Y2MnAl3 (R-3m)
functional: DFT-r2SCAN
energy above hull: 0.0 meV/atom
cohesive energy: 4.21 eV/atom
states at Fermi level: 0.52 per eV per atom
unenhanced Sommerfeld coefficient: 7.44 mJ/(mol K²)
density: 4.32 g/cm³

Zr2Ni3Si5 (Ibam)
functional: DFT-r2SCAN
energy above hull: 52 meV/atom
cohesive energy: 5.56 eV/atom
states at Fermi level: 0.23 per eV per atom
unenhanced Sommerfeld coefficient: 5.5 mJ/(mol K²)
density: 6.01 g/cm³

PtZr6Cl15 (Im-3m)
functional: r²SCAN+rVV10
energy above hull: 6 meV/atom
cohesive energy: 4.83 eV/atom
states at Fermi level: 0.45 per eV per atom
unenhanced Sommerfeld coefficient: 23.5 mJ/(mol K²)
density: 3.85 g/cm³
formation energy with spin-orbit coupling: -2.030 eV/atom

Ti2PdPt (P4/mmm)
functional: DFT-r2SCAN
energy above hull: 33 meV/atom
cohesive energy: 5.56 eV/atom
states at Fermi level: 0.70 per eV per atom
unenhanced Sommerfeld coefficient: 6.56 mJ/(mol K²)
density: 10.7 g/cm³
formation energy with spin-orbit coupling: -0.765 eV/atom

Ca3Mg2Pt3 (P63/mcm)
functional: DFT-r2SCAN
energy above hull: 86 meV/atom
cohesive energy: 4.16 eV/atom
states at Fermi level: 0.31 per eV per atom
unenhanced Sommerfeld coefficient: 5.84 mJ/(mol K²)
density: 7.20 g/cm³
formation energy with spin-orbit coupling: -0.780 eV/atom

Ca17Mg11Al (Cm)
functional: DFT-r2SCAN
energy above hull: 59 meV/atom
cohesive energy: 2.03 eV/atom
states at Fermi level: 0.75 per eV per atom
unenhanced Sommerfeld coefficient: 51.3 mJ/(mol K²)
density: 1.69 g/cm³

In7Sn2Bi3 (P2/m)
functional: r²SCAN+rVV10
energy above hull: 101 meV/atom
cohesive energy: 2.68 eV/atom
states at Fermi level: 0.44 per eV per atom
unenhanced Sommerfeld coefficient: 12.6 mJ/(mol K²)
density: 8.26 g/cm³
formation energy with spin-orbit coupling: 0.077 eV/atom

LaYPtAg (F-43m)
functional: DFT-r2SCAN
energy above hull: 96 meV/atom
cohesive energy: 4.88 eV/atom
states at Fermi level: 0.67 per eV per atom
unenhanced Sommerfeld coefficient: 6.32 mJ/(mol K²)
density: 9.14 g/cm³
formation energy with spin-orbit coupling: -0.714 eV/atom

Y2Au3Ga4Al (P-4m2)
functional: DFT-r2SCAN
energy above hull: 10 meV/atom
cohesive energy: 4.02 eV/atom
states at Fermi level: 0.35 per eV per atom
unenhanced Sommerfeld coefficient: 8.3 mJ/(mol K²)
density: 9.30 g/cm³
formation energy with spin-orbit coupling: -0.700 eV/atom

ZrNb2Al4 (I4/mmm)
functional: DFT-r2SCAN
energy above hull: 22 meV/atom
cohesive energy: 5.17 eV/atom
states at Fermi level: 0.20 per eV per atom
unenhanced Sommerfeld coefficient: 3.29 mJ/(mol K²)
density: 5.20 g/cm³

Hf6CrSn2 (P-62m)
functional: DFT-r2SCAN
energy above hull: 18 meV/atom
cohesive energy: 5.59 eV/atom
states at Fermi level: 0.65 per eV per atom
unenhanced Sommerfeld coefficient: 13.68 mJ/(mol K²)
density: 11.85 g/cm³
formation energy with spin-orbit coupling: -0.242 eV/atom

Mg2Ir (I4/mmm)
functional: DFT-r2SCAN
energy above hull: 16 meV/atom
cohesive energy: 3.87 eV/atom
states at Fermi level: 0.29 per eV per atom
unenhanced Sommerfeld coefficient: 2.01 mJ/(mol K²)
density: 8.07 g/cm³
formation energy with spin-orbit coupling: -0.331 eV/atom

Y2AuAl6Si4 (R-3m)
functional: DFT-r2SCAN
energy above hull: 0.0 meV/atom
cohesive energy: 4.43 eV/atom
states at Fermi level: 0.22 per eV per atom
unenhanced Sommerfeld coefficient: 6.6 mJ/(mol K²)
density: 4.22 g/cm³
formation energy with spin-orbit coupling: -0.450 eV/atom

Sc3AlSi2 (Immm)
functional: DFT-r2SCAN
energy above hull: 40 meV/atom
cohesive energy: 4.89 eV/atom
states at Fermi level: 0.56 per eV per atom
unenhanced Sommerfeld coefficient: 7.86 mJ/(mol K²)
density: 3.22 g/cm³

La3Ni7Ru2 (R-3m)
functional: DFT-r2SCAN
energy above hull: 46 meV/atom
cohesive energy: 4.94 eV/atom
states at Fermi level: 0.52 per eV per atom
unenhanced Sommerfeld coefficient: 14.8 mJ/(mol K²)
density: 9.15 g/cm³

Cs3SrNp2O9 (P-3m1)
functional: DFT-r2SCAN
energy above hull: 76 meV/atom
cohesive energy: 5.23 eV/atom
states at Fermi level: 0.74 per eV per atom
unenhanced Sommerfeld coefficient: 26.4 mJ/(mol K²)
density: 6.90 g/cm³
formation energy with spin-orbit coupling: -2.733 eV/atom